With r²SCAN, we obtain for orthorhombic intermetallic Ni$_4$PtZn$_3$ [#51] a DOS at E$_F$ of 0.70 per eV per atom.
With r2SCAN+rVV10, we obtain for Fm-3m Pd(111) on P4/mmm TaRu(101), fit 2 an interface separation energy of 4.86 J m-2, a shortest distance across the interface of 2.40 Å and a ΔΦ (Pd relative to TaRu) of 0.592 eV.
Calculations on cubic sodium strontium rhodium hydride (NaSrRhH$_6$) [#216] with r²SCAN yield an average Bader charge of Na of 0.86 e, an average Bader charge of Sr of 1.54 e, an average Bader charge of Rh of 0.04 e and an average Bader charge of H of -0.41 e.
With r²SCAN, we obtain for orthorhombic hafnium zinc nitride (Hf$_2$ZnN) [#63] a DOS at the Fermi level (SOC included) of 0.40 per eV per atom and an atomization energy per atom with SOC of 5.67 eV per atom.
With HSE06 + spin-orbit coupling, we obtain for holes in BiScO3 [R3c] a S at carrier concentration 1e+18 cm⁻³ and T = 300 K of 764 μV/K, a S at carrier concentration 1e+19 cm⁻³ and T = 300 K of 566 μV/K, a S at carrier concentration 1e+20 cm⁻³ and T = 300 K of 370 μV/K and a S at carrier concentration 1e+21 cm⁻³ and T = 300 K of 186 μV/K.
With r2SCAN+U, we obtain for triclinic lithium vanadium oxide (LiV$_3$O$_6$) [#1] a magnetic moment per atom of 0.00 μ_B/atom.
Calculations on tetragonal intermetallic MnFe$_2$Al$_3$ [#123] with PBEsol+SOC yield a magnetic moment per atom of 0.53 μ_B/atom.
With r²SCAN, we obtain for hexagonal intermetallic SrSn$_2$ [#186] a reflectivity for light of wavelength 450 nm of 58 %, a reflectivity for light of wavelength 550 nm of 49 %, a reflectivity for light of wavelength 633 nm of 48 % and a reflectivity for light of wavelength 650 nm of 48 %.
With r²SCAN, we obtain for hexagonal tantalum manganese gallium carbide (TaMnGaC) [#186] a volume of 13.2 Å3/atom.
Calculations on a Sm substitutional on Ge in rhombohedral MgGeTe2 [R-3m] with r2SCAN+rVV10 with HSE06 band edges (remark: 4f levels left out) yield a transition level ε(+/0) measured from the VBM of 0.63 eV and a transition level ε(+/0) measured down from the CBM of 0.00 eV.
Calculations on Sc2Ir4AlSi3 [P-4m2] with r²SCAN yield a reflectivity for light of wavelength 450 nm of 49 %, a reflectivity for light of wavelength 550 nm of 46 %, a reflectivity for light of wavelength 633 nm of 51 % and a reflectivity for light of wavelength 650 nm of 50 %.
Calculations on Sn3SiGe4 [Amm2] (+0.5% biaxial strain in the (100) plane) with GFN1-xTB (tight binding) yield a lowest zone-center optical phonon frequency (negative if imaginary) of 33.79 cm^-1.
Calculations on orthorhombic intermetallic Ta$_4$CuAu$_2$ [#65] (using the Ta$_4$CuNi$_2$ cell parameters) with GGA-PBEsol yield a lowest zone-center optical phonon frequency (negative if imaginary) of 80.61 cm^-1.
Calculations on electrons in rhombohedral I6 K2 O18 Zr1 [#148] with r2SCAN + spin-orbit coupling yield a largest ratio of power factor to scattering time at 300 K of 9.7 ×10¹⁰ W/(m K² s), a largest ratio of power factor to scattering time at 600 K of 12 ×10¹⁰ W/(m K² s) and a largest ratio of power factor to scattering time at 900 K of 13 ×10¹⁰ W/(m K² s).
Calculations on the fcc Al(100)/monoclinic HfO$_2$(111) interface with r2SCAN+rVV10 with HSE06 band edges (remark: this method failed a lab check: a barrier's change between two metals on one substrate) yield a Schottky barrier height for electrons of 1.15 eV and a Schottky barrier height for holes of 4.51 eV. In the lab, Al on HfO2 shows a Schottky barrier for electrons of 2.3 eV (film, Al/HfO2/SiO2/Si stack, internal photoemission).
With HSE, we obtain for triclinic As4 B2 Ge1 O13 Si1 [#1] an electronic dielectric constant of 2.41, a wavenumber of the lowest optical phonon at the Γ point of 44 cm^-1 and a max. Gamma-point phonon frequency (incl. LO/TO splitting) of 1389 cm^-1.
With r2SCAN+rVV10 shifted to the HSE06 gap, we obtain for KMgPuBr6 [P-31c] a long-wavelength refractive index of 1.70, an electronic dielectric constant of 2.89, a RI at 589 nm of 1.72, a Δn (long-wavelength limit) of 0.033, an optical anisotropy Δn (589 nm) of 0.036 and a reciprocal dispersive power of 43.
Calculations on hexagonal lanthanum fluoride (LaF$_3$) [#185] with r²SCAN yield an electron eff. mass (ab plane) of 50 m₀.
Calculations on a (111)-oriented tetragonal intermetallic PdPt$_3$ surface [#139] with r²SCAN yield a surface energy per unit area of 1.83 J m-2.
With r²SCAN, we obtain for orthorhombic magnesium tantalum nitride (MgTa$_3$N$_4$) [#51] a theoretical density of 12.52 g/cc, a cohesive energy of 6.89 eV per atom and a DOS at E$_F$ of 0.171 per eV per atom.
With derived from HSE06 and from r2SCAN's bands fitted to HSE06's (with spin-orbit coupling), we obtain for monoclinic lead sulfide (Pb$_8$S$_{11}$) [#5] (temperature: 300, bands: hse06, carriers: holes, doping: 19) a calculated SOC-corrected band gap of 0.74 eV.
With r2SCAN+U+rVV10 shifted to the HSE06 gap, we obtain for trigonal cesium silver nickel chloride (CsAgNiCl$_6$) [#149] a calculated absorption threshold measured from the band-gap energy of 0.20 eV, an optical absorption edge at 10 μm⁻¹ (direct transitions only) of 1.92 eV, an α at 589 nm (direct transitions only) of 23 per μm and a η$_{max}$ of an ideal 0.5 μm thick solar cell (direct transitions only) of 22.7 %.
With r2SCAN+rVV10, we obtain for the (001) face of tetragonal magnesium cadmium zinc telluride (Mg$_2$CdZn$_2$Te$_5$) [#119] (outermost layer a half-occupied layer of Zn, subsurface Te and Cd, from the bulk band edges) a conduction band minimum below the vacuum level of 3.58 eV.
With r²SCAN, we obtain for trigonal manganese chromium telluride (Mn$_3$CrTe$_4$) [#164] a resistivity–mean free path product along the worst axis of 72.0 ×10⁻¹⁶ Ω m² and a transport spin polarisation of -100 %.